When WNbS2TeSe (#6) is calculated with vdW-DF-cx (remark: doubtful: it includes the strain energy of another functional's geometry), the mixing enthalpy with respect to R3m WNbS2Se2 and R3m WNbS2Te2 is -4.978 meV atom⁻¹.
When Mg2Hf2CuAgZn2 (P-4m2) is calculated with DFT-LDA (remark: doubtful), the DOS near EF (about ±0.4 eV) is 0.376 states/eV per atom.
When Ba6Ga5N (#167) is calculated with r²SCAN, the N NQCC (absolute value) is 0.515 MHz and the highest-frequency N NQR line is 0.386 MHz.
When a random alloy of Sn0.257Ba0.743Te (Fm-3m) is calculated with r2SCAN+rVV10, the enthalpy of formation is -1.60 eV per atom.